Simulation summary

Compound; Symmetry; Method; Result
In3Al2P3As2; R3m; r²SCAN; "unit cell volume (hexagonal axes) 736.8 Å³; number of formula units Z 3; volume per atom 24.56 Å³"
WCoPtNi; Pmmm, No. 47; SevenNet-l3i5 (machine-learned potential); "unit cell volume (4 atoms) 52.75 Å³; volume per atom 13.19 Å³"
SnGeSe4; P-42c; PET-MAD-S 1.6 (machine-learned potential); "unit cell volume 351.8 Å³; number of formula units Z 2"
Hf3AuGa3; C2/m; GGA-PBEsol; unit cell volume (Z = 4) 509.2 Å³